DFT results

DFT (LDA) run on CsI₂ (space group C2/m) finished: unit cell volume = 569.3 Å³, number of formula units Z = 4
DFT-r2SCAN run on Y3AgCu2Se6 (space group P31m) finished: unit cell volume = 289.8 Å³, number of formula units Z = 1
DFT-r2SCAN run on CsLiI₂ (space group P4/nmm) finished: unit cell volume = 336.6 Å³, number of formula units Z = 2, volume per atom = 42.08 Å³
MS0 run on Cu₂InScO₄ (space group P2/m) finished: unit cell volume (8 atoms) = 107.6 Å³
DFT-PBE run on Sr₂FePtO₆ (space group P4/mmm) finished: unit cell volume = 124.1 Å³, number of atoms in the cell = 10, volume per atom = 12.41 Å³
PET-MAD-S 1.6 (machine-learned potential) run on ordered In₁.₅Ga₂.₅C₃ (space group Pm) finished: unit cell volume (14 atoms) = 203.1 Å³, volume per atom = 14.51 Å³
r2SCAN+rVV10 run on antifluorite Li₂O finished: unit cell volume (12 atoms) = 94.92 Å³, volume per atom = 7.910 Å³
DFT-r2SCAN run on PbTcO₃ (space group R3̄c) finished: unit cell volume (hexagonal axes) = 378.6 Å³, number of atoms in the cell = 30